First-principles data

tetragonal TiSn₃O₈ (space group I4̄2m); DFT-PBEsol; unit cell volume: 264.0 Å³; number of atoms in the cell: 24
rock-salt PbTe; DFT (LDA); unit cell volume (Z = 4): 256.6 Å³
Cu8Sn3GeS12 (space group P1); B3LYP; unit cell volume: 505.4 Å³; number of formula units Z: 1; volume per atom: 21.06 Å³
tetragonal CaCdVO₃Te (space group P4/nmm); DFT-r2SCAN; unit cell volume (Z = 2): 220.9 Å³; volume per atom: 15.78 Å³